Simulation summary

[r2SCAN] orthorhombic CsPS3 (Immm): volume of the conventional unit cell (Z = 4) = 631.8 Å³
[PET-MAD-S 1.6 (machine-learned potential)] orthorhombic CdAuRbS2 (Pcca): volume of the conventional unit cell (Z = 4) = 552.6 Å³
[PBE+U] cubic Fe7LaO12 (Im-3): volume of the conventional unit cell (Z = 2) = 435.2 Å³
[r2SCAN] orthorhombic In5Sc (Fmmm): volume of the conventional unit cell (48 atoms) = 1157 Å³
[HSE06] orthorhombic CuTa4 (Fmmm): volume of the conventional unit cell (Z = 4) = 339.9 Å³, volume per atom = 17.00 Å³
[HSE06] tetragonal GaAgZr4 (I422): volume of the conventional unit cell = 249.8 Å³, number of atoms in the cell = 12
[r2SCAN] T2-Mo5B2Si: volume of the conventional unit cell = 403.3 Å³, number of atoms in the cell = 32
[r2SCAN+rVV10] cubic Cs3HTe (Pm-3m): volume of the conventional unit cell = 196.6 Å³, number of atoms in the cell = 5, volume per atom = 39.33 Å³
[PBE+D3(BJ)] SnSiO4 (P2): volume of the conventional unit cell (18 atoms) = 248.1 Å³
[PET-OMat-S (machine-learned potential)] cubic VLuO3 (Pm-3m): volume of the conventional unit cell = 57.66 Å³, number of atoms in the cell = 5, volume per atom = 11.53 Å³
[r2SCAN] orthorhombic AlInBeS4 (Pnma): volume of the conventional unit cell (28 atoms) = 520.8 Å³
[r2SCAN] monoclinic PdCoP6 (C2/m): volume of the conventional unit cell (32 atoms) = 497.6 Å³, volume per atom = 15.55 Å³
[HSE06] trigonal AlGa5N4As2 (P3m1): volume of the conventional unit cell = 174.3 Å³, number of atoms in the cell = 12, volume per atom = 14.52 Å³
[HSE06] tetragonal V2AlScO8 (I-4m2): volume of the conventional unit cell = 261.8 Å³, number of formula units Z = 2
[GFN1-xTB (tight binding)] MoWSe6 (C2/m): volume of the conventional unit cell (32 atoms) = 667.5 Å³
[SevenNet-0 (machine-learned potential)] tetragonal Cu4SrBaO4 (I-4m2): volume of the conventional unit cell = 321.5 Å³, number of formula units Z = 2